Computed values

- InGaAs2 (I-42d), In 3d core level, reference: indium, in space group 139: r2SCAN meta-GGA binding energy relative to the valence band maximum 443.99 eV, core-level shift 0.09 eV, initial-state shift -0.44 eV, relaxation contribution to the binding energy shift 0.53 eV
- ordered PbZr0.25Ti0.75O3 (I4mm), O 1s XPS peak: HSE06 hybrid DFT binding energy relative to the valence band maximum 527.13 eV
- 2H-CuAlO2, Al 2p3/2 XPS peak: HSE06 hybrid DFT binding energy relative to the valence band maximum 72.70 eV
- Y5Mo2O12 (C2/m), Y 3d XPS peak, reference: yttrium, in space group 194: r2SCAN meta-GGA binding energy relative to the valence band maximum 156.94 eV, core-level shift 1.14 eV, initial-state shift -1.13 eV, relaxation contribution to the binding energy shift 2.28 eV
- Sc2Ti2O7 (C2/m), O 1s XPS peak: HSE06 hybrid DFT binding energy relative to the valence band maximum 526.09 eV
- InSbSe3 (Pnma), Sb 3d XPS peak, reference: antimony, in space group 166: r2SCAN meta-GGA binding energy relative to the valence band maximum 528.47 eV, core-level shift 0.27 eV, initial-state shift -0.37 eV, relaxation contribution to the binding energy shift 0.64 eV
- TiSnO4 (I41md), Sn 3d5/2 XPS peak: HSE06 hybrid DFT binding energy relative to the valence band maximum 481.08 eV
- Bi2MoO6 (Pca21), Mo 3d core level, reference: molybdenum, in space group 229: r2SCAN meta-GGA binding energy relative to the valence band maximum 230.19 eV, core-level shift 2.29 eV, initial-state shift 0.91 eV, relaxation contribution to the binding energy shift 1.38 eV
- HfO2 (P42/nmc), Hf 4f7/2 XPS peak: HSE06 hybrid DFT binding energy relative to the valence band maximum 13.54 eV
- Ca3SiO (Imma), Si 2p XPS peak, reference: silicon, in space group 227: r2SCAN meta-GGA binding energy relative to the valence band maximum 97.88 eV, core-level shift -0.91 eV, initial-state shift -0.69 eV, relaxation contribution to the binding energy shift -0.22 eV
- wakefieldite (YVO4), O 1s XPS peak, reference: IrO2, in space group 136: r2SCAN meta-GGA binding energy relative to the valence band maximum 527.85 eV, core-level shift -2.15 eV, initial-state shift -3.57 eV, relaxation contribution to the binding energy shift 1.41 eV
- GeAsSe (Pnna), Se 3d XPS peak, reference: 2H-NbSe2, in space group 194: r2SCAN meta-GGA binding energy relative to the valence band maximum 53.38 eV, core-level shift 0.28 eV, initial-state shift -0.24 eV, relaxation contribution to the binding energy shift 0.53 eV